Computed values

| Formula | Space group | Method | Remark | Result |
|---|---|---|---|---|
| PuHgBi2 | P4/mmm | r2SCAN meta-GGA | - | largest atomic moment 5.38 μB; magnetisation 0.00 T; size of the spin polarisation at Fermi level 0.00 %; lead of parallel spins over the best other order -103 meV per magnetic atom |
| Sc₇W₃O₂₀ | P2/c | r2SCAN+U | the magnetic order is undecided | largest atomic moment 0.45 μB; magnetisation 0.03 T; lead of parallel spins over the best other order 0.0 meV per magnetic atom |
| Sc₅Si₂Te | I4/mcm | r2SCAN+rVV10 | - | largest atomic moment 0.45 μB; magnetisation 0.22 T; size of the spin polarisation at Fermi level 42 %; lead of parallel spins over the best other order 28 meV per magnetic atom |
| Y₂Co₂Se₅ | Immm | r2SCAN+rVV10 | - | largest atomic moment 2.22 μB; magnetisation 0.00 T; size of the spin polarisation at Fermi level 0.00 %; lead of parallel spins over the best other order -156 meV per magnetic atom |
| AgMo(PO₄)F₂ | P2₁/m | r2SCAN+rVV10 | - | largest atomic moment 1.06 μB; magnetisation 0.00 T; lead of parallel spins over the best other order -45 meV per magnetic atom |
| ZnNi4O5 | R-3m | r2SCAN+U | - | largest atomic moment 1.67 μB; magnetisation 0.00 T; lead of parallel spins over the best other order -83.6 meV per magnetic atom |
| Ti₃V₂Mn₃ | Immm | r2SCAN meta-GGA | - | largest atomic moment 1.73 μB; magnetisation 0.00 T; size of the spin polarisation at Fermi level 0.00 % |
| Ba₃Mo₂O₈ | C2 | r2SCAN+U | - | largest atomic moment 0.42 μB; magnetisation 0.00 T; lead of parallel spins over the best other order -1 meV per magnetic atom |
| Sc3O4 | P21/c | r2SCAN meta-GGA | - | largest atomic moment 0.06 μB; magnetisation 0.00 T; lead of parallel spins over the best other order 8 meV per magnetic atom |
| Bi₂MnSnS₆ | P2₁ | r2SCAN+rVV10 | - | largest atomic moment 3.65 μB; magnetisation 0.00 T; lead of parallel spins over the best other order -8 meV per magnetic atom |
| FePtSi₂ | P2₁/m | r2SCAN meta-GGA | - | largest atomic moment 1.47 μB; magnetisation 0.00 T; size of the spin polarisation at Fermi level 0.00 %; lead of parallel spins over the best other order -69.5 meV per magnetic atom |
| InMoO₃ | P1̄ | r2SCAN+U | - | largest atomic moment 1.69 μB; magnetisation 0.00 T |